First-principles data

1. Rb6OPo2 (space group P-3m1): DFT-r2SCAN lowest zone-center optical phonon frequency (negative if imaginary) 30.34 cm⁻¹, one-third of the trace of the high-frequency dielectric tensor 4.054, mean long-wavelength refractive index 2.014
2. Ga2In2BN5 (space group Imm2): DFT-r2SCAN lowest zone-center optical phonon frequency (negative if imaginary) -322.8 cm⁻¹
3. RbLi2BiBr3Cl3 (space group P1), +1% (100) biaxial strain: DFT-r2SCAN lowest zone-center optical phonon frequency (negative if imaginary) 36.48 cm⁻¹, one-third of the trace of the high-frequency dielectric tensor 2.902, mean long-wavelength refractive index 1.704
4. CsIF6 (space group R-3): DFT-r2SCAN (remark: doubtful: two programs disagree under PBEsol) lowest zone-center optical phonon frequency (negative if imaginary) -76.10 cm⁻¹
5. NbAu (space group P4/nmm): DFT-HSE06 lowest zone-center optical phonon frequency (negative if imaginary) 50.47 cm⁻¹
6. Ag7Sn (space group Fm-3m), +1.5% (111) biaxial strain: DFT-r2SCAN lowest zone-center optical phonon frequency (negative if imaginary) 56.33 cm⁻¹
7. Ga2PBi (space group I-42d): DFT-PBEsol lowest zone-center optical phonon frequency (negative if imaginary) 47.03 cm⁻¹
8. CuC2N2Se2 (space group P-1): r²SCAN+D3(BJ) lowest zone-center optical phonon frequency (negative if imaginary) 48.10 cm⁻¹